We ran r2SCAN+U on Sr$_{2}$NpO$_{4}$ (space group Pbam, no. 55) and found that its cell volume V (Z = 2) is 228.9 Å³.
When TiNb$_{3}$C$_{2}$ (space group P3m1, no. 156) is calculated with HSE06, the volume of the conventional unit cell is 81.78 Å³ and the number of atoms in the cell is 6.
When YNb$_{2}$Ga$_{4}$ (space group I4/mmm, no. 139) is calculated with r2SCAN, the unit cell volume (Z = 2) is 251.3 Å³.
We ran PBE on Au$_{3}$Bi$_{2}$ (space group P$\bar{3}$m1, no. 164) and found that its unit-cell volume (Z = 1) is 125.8 Å³.
We ran PET-OMat-S (machine-learned potential) on Nb2C (space group Pnma) and found that its unit cell volume is 171.3 Å³, its number of atoms in the cell is 12 and its volume per atom is 14.28 Å³.
We ran r2SCAN on ilmenite-type zinc metasilicate and found that its unit-cell volume (hexagonal axes, Z = 6) is 268.8 Å³.
When HfSn2O6 (space group P42/mnm) is calculated with HSE06, the unit cell volume (Z = 2) is 220.1 Å³.
When LuSbO$_{4}$ (space group I4$_{1}$md, no. 109) is calculated with r2SCAN, the volume of the unit cell is 307.9 Å³ and the number of atoms in the cell is 24.
We ran r2SCAN on HgCuAs (space group P4/nmm) and found that its unit cell volume is 111.0 Å³ and its number of formula units Z is 2.
When half-Heusler ZrIrAs is calculated with MACE-MPA-0 (machine-learned potential), the unit-cell volume (Z = 4) is 231.1 Å³.
When TlCr5Se8 (space group C2/m) is calculated with OFR2, the cell volume V is 567.6 Å³, the number of atoms in the cell is 28 and the volume per atom is 20.27 Å³.
We ran MACE-MPA-0 (machine-learned potential) on Y$_{2}$Pb$_{2}$O$_{7}$ (space group Fd$\bar{3}$m, no. 227) and found that its volume of the conventional unit cell is 1269 Å³, its number of formula units Z is 8 and its volume per atom is 14.42 Å³.
We ran r2SCAN on AgHg3Ti3NbO12 (space group R-3) and found that its unit cell volume (hexagonal axes, Z = 6) is 1410 Å³.
When cubic antiperovskite Ca$_{3}$SbN is calculated with r2SCAN, the cell volume (5 atoms) is 113.8 Å³.
We ran PBEsol on BaZrP$_{2}$ (space group R$\bar{3}$m, no. 166) and found that its cell volume V (hexagonal axes) is 286.3 Å³ and its number of atoms in the cell is 12.
When TiRh4In3 (space group I4/mmm) is calculated with r2SCAN, the unit cell volume (Z = 2) is 257.0 Å³ and the volume per atom is 16.06 Å³.
We ran r2SCAN on Cu$_{2}$IrO$_{5}$ (space group C2/c, no. 15) and found that its conventional cell volume is 316.2 Å³ and its number of atoms in the cell is 32.
When Zr$_{2}$As (space group I4/mmm, no. 139) is calculated with HSE06, the cell volume is 234.2 Å³ and the number of formula units Z is 4.
When AgMnOF3 (space group P21) is calculated with PBE+U, the cell volume is 160.0 Å³, the number of atoms in the cell is 12 and the volume per atom is 13.33 Å³.
We ran PBE0 on RbSiF$_{5}$ (space group Pna2$_{1}$, no. 33) and found that its unit cell volume (28 atoms) is 427.6 Å³.
We ran PET-OMAD-S+D3(BJ) (machine-learned potential) on RbKSnCl6 (space group I-4) and found that its unit cell volume (18 atoms) is 467.3 Å³.
We ran PBE on InScO$_{3}$ (space group R3m, no. 160) and found that its conventional cell volume (hexagonal axes, 15 atoms) is 199.3 Å³.
We ran PBE on Ag$_{2}$CuSn (space group Pm, no. 6) and found that its unit cell volume (8 atoms) is 143.3 Å³.
When Mn$_{2}$FeB$_{2}$ (space group Cmmm, no. 65) is calculated with r2SCAN, the unit cell volume is 90.60 Å³, the number of atoms in the cell is 10 and the volume per atom is 9.060 Å³.